{"formula": "beta-calcium tetraborate", "case": "Si(B) defect, site 4b at 0.12 0.67 0.49", "xc": "r2SCAN with HSE06 band edges", "transition level above valence band (+1/-1) [eV]": 6.08, "transition level below conduction band (+1/-1) [eV]": 2.51, "transition level above valence band (-1/-3) [eV]": 7.09, "transition level below conduction band (-1/-3) [eV]": 1.50}
{"formula": "beta-gallium(III) oxide", "case": "V(Ga)–V(O) center", "xc": "PBE0", "remark": "v_Ga–v_O can rearrange into a lower defect; at or just beyond a band edge in HSE06", "transition level above valence band (-1/-3) [eV]": 4.56, "transition level below conduction band (-1/-3) [eV]": 0.34}
{"formula": "schafarzikite-type zinc antimonite", "case": "Sb(Zn) defect", "xc": "HSE06 hybrid DFT", "remark": "further charges may be stable", "transition level above valence band (+3/+1) [eV]": 2.02, "transition level below conduction band (+3/+1) [eV]": 1.61, "transition level above valence band (+1/-1) [eV]": 3.28, "transition level below conduction band (+1/-1) [eV]": 0.35}
{"formula": "tetragonal AgCuCdSiTe₄", "sg": "I4̄", "case": "V(Te) defect", "xc": "HSE06 hybrid DFT", "transition level above valence band (0/-2) [eV]": 1.10, "transition level below conduction band (0/-2) [eV]": 0.07}
{"formula": "4H-SiC", "sg": "P63mc", "case": "Be on Si's site next to Ga on Si's site", "xc": "r2SCAN meta-GGA", "transition level above valence band (0/-1) [eV]": 0.17, "transition level above valence band (-1/-2) [eV]": 0.71, "transition level above valence band (-2/-3) [eV]": 1.43}
{"formula": "glassy La₁₈.₁₈Si₁₈.₁₈O₆₃.₆₄ (at.%)", "case": "Nᵢ defect, mean over sites", "xc": "r2SCAN meta-GGA", "remark": "the same calculation in HSE06 failed its lab check; a learned potential made the glass", "transition level above valence band (-1/-3) [eV]": 2.39, "transition level above valence band (0/-3) [eV]": 2.34}
{"formula": "zircon-type hafnium orthosilicate", "case": "F(O)–V(Si) center", "xc": "HSE06 hybrid DFT", "remark": "F_O–v_Si(+1) can rearrange into a lower defect; the host may rearrange around F_O–v_Si(+1); the host may rearrange around F_O–v_Si(0); F_O–v_Si can rearrange into a lower defect", "transition level above valence band (+1/0) [eV]": 1.85, "transition level below conduction band (+1/0) [eV]": 5.39}
{"formula": "orthorhombic Y₂TeSe₂", "sg": "Immm", "case": "Br(Se) defect", "xc": "HSE06 hybrid DFT", "transition level above valence band (+1/0) [eV]": 2.11, "transition level below conduction band (+1/0) [eV]": 0.03}
{"formula": "tetragonal BaSr₄Au₂O₈", "sg": "I4/mmm", "case": "Au(Ba) defect", "xc": "r2SCAN with HSE06 band edges", "remark": "further charges may be stable", "transition level above valence band (+1/0) [eV]": 1.36, "transition level below conduction band (+1/0) [eV]": 1.65, "transition level above valence band (0/-1) [eV]": 1.46, "transition level below conduction band (0/-1) [eV]": 1.56}
{"formula": "glassy Al₂₅Si₁₂.₅O₆₂.₅ (at.%)", "case": "La(Al) defect, mean over sites", "xc": "HSE06 hybrid DFT", "remark": "this method failed its lab check; a learned potential made the glass; HSE06 spreads holes too much in silica; the carrier often lies away from the defect", "transition level above valence band (0/-1) [eV]": 5.42, "transition level below conduction band (0/-1) [eV]": 0.31}
{"formula": "cubic Tb₃Cu₃Sb₄", "sg": "I4̄3d", "case": "Mg(Tb) defect", "xc": "HSE06 hybrid DFT", "remark": "4f levels left out", "transition level above valence band (0/-1) [eV]": 0.01, "transition level below conduction band (0/-1) [eV]": 0.56}
{"formula": "alpha-magnesium bismuthide", "case": "O(Bi) defect", "xc": "r2SCAN+rVV10 with HSE06 band edges", "transition level above valence band (+1/0) [eV]": 0.24, "transition level below conduction band (+1/0) [eV]": 0.00}
{"formula": "La4SiO8", "sg": "Pnma", "case": "O vacancy, site 8d at 0.0 0.51 0.26", "xc": "r2SCAN with HSE06 band edges", "transition level above valence band (-1/-2) [eV]": 5.41, "transition level below conduction band (-1/-2) [eV]": 0.29}
{"formula": "orthorhombic SrCa₂Te₃", "sg": "Immm", "case": "Hᵢ defect", "xc": "r2SCAN+rVV10 with HSE06 band edges", "transition level above valence band (+1/-1) [eV]": 1.05, "transition level below conduction band (+1/-1) [eV]": 1.28}
{"formula": "hexagonal Dy₃AgGeS₇", "sg": "P6₃", "case": "V(Dy) defect", "xc": "r2SCAN with HSE06 band edges", "remark": "further charges may be stable; 4f levels left out", "transition level above valence band (+3/+1) [eV]": 0.15, "transition level below conduction band (+3/+1) [eV]": 2.78, "transition level above valence band (+1/-1) [eV]": 0.65, "transition level below conduction band (+1/-1) [eV]": 2.27, "transition level above valence band (-2/-3) [eV]": 1.12, "transition level below conduction band (-2/-3) [eV]": 1.81}
{"formula": "high-temperature monoclinic bismuth(III) phosphate", "case": "Fe(Bi) defect", "xc": "r2SCAN with HSE06 band edges", "transition level above valence band (0/-1) [eV]": 2.73, "transition level below conduction band (0/-1) [eV]": 2.56, "transition level above valence band (-1/-2) [eV]": 4.86, "transition level below conduction band (-1/-2) [eV]": 0.42}
{"formula": "monoclinic Cu₂Ga₂Se₃S", "sg": "C2", "case": "Pm(Cu) defect", "xc": "r2SCAN with HSE06 band edges", "remark": "further charges may be stable; 4f levels left out", "transition level above valence band (+2/0) [eV]": 1.27, "transition level below conduction band (+2/0) [eV]": 0.27}
{"formula": "tetragonal AgHg₂AlS₄", "sg": "I4̄2m", "case": "Hᵢ defect", "xc": "HSE06 hybrid DFT", "transition level above valence band (+1/0) [eV]": 1.57, "transition level below conduction band (+1/0) [eV]": 0.00}
{"formula": "HgCd3Te4", "sg": "P-43m", "case": "F on Te's site", "xc": "HSE06 hybrid DFT", "transition level above valence band (+1/-1) [eV]": 1.01, "transition level below conduction band (+1/-1) [eV]": 0.11}
{"formula": "rhombohedral SrNiF₆", "sg": "R3̄m", "case": "Li(Sr) defect", "xc": "r2SCAN with HSE06 band edges", "transition level above valence band (0/-1) [eV]": 0.26, "transition level below conduction band (0/-1) [eV]": 3.68}
{"formula": "triclinic RuSi₄P₄", "sg": "P1", "case": "S(P) defect, site 1a at 0.16 0.02 0.32", "xc": "DD-RSH-CAM", "transition level above valence band (+1/-1) [eV]": 1.81, "transition level below conduction band (+1/-1) [eV]": 0.28}
{"formula": "monoclinic Na₂Te₂O₅ (sodium ditellurite)", "sg": "C2/c", "case": "Teᵢ defect", "xc": "r2SCAN with HSE06 band edges", "remark": "further charges may be stable", "transition level above valence band (+4/+2) [eV]": 1.06, "transition level below conduction band (+4/+2) [eV]": 3.03, "transition level above valence band (+2/0) [eV]": 1.81, "transition level below conduction band (+2/0) [eV]": 2.28, "transition level above valence band (0/-2) [eV]": 2.85, "transition level below conduction band (0/-2) [eV]": 1.24}
{"formula": "ferroelectric lithium tantalate", "sg": "R3c", "case": "Fᵢ defect", "xc": "r2SCAN with HSE06 band edges", "transition level above valence band (+3/+2) [eV]": 1.31, "transition level below conduction band (+3/+2) [eV]": 4.07, "transition level above valence band (+2/+1) [eV]": 1.41, "transition level below conduction band (+2/+1) [eV]": 3.98, "transition level above valence band (+1/-1) [eV]": 2.33, "transition level below conduction band (+1/-1) [eV]": 3.05}
{"formula": "orthorhombic UO₂Cl₂ (uranyl chloride)", "sg": "Pnma", "case": "Ta(U) defect", "xc": "HSE06 hybrid DFT", "transition level above valence band (+1/-1) [eV]": 2.12, "transition level below conduction band (+1/-1) [eV]": 1.31}